* Ga5AlP4Sb2 (space group Pmm2): PET-OMat-S (machine-learned potential) volume of the unit cell (Z = 1) 283.5 Å³
* inverse Heusler Mn2CoAl (space group F-43m, #216): PBEsol (remark: doubtful) volume of the unit cell (16 atoms) 180.0 Å³
* Cu2 Er1 Ga2 (space group I4/mmm, #139): r2SCAN volume of the unit cell 165.8 Å³, number of atoms in the cell 10
* Al1 Ir1 Li1 V1 (space group F-43m, #216): LDA volume of the unit cell (Z = 4) 203.5 Å³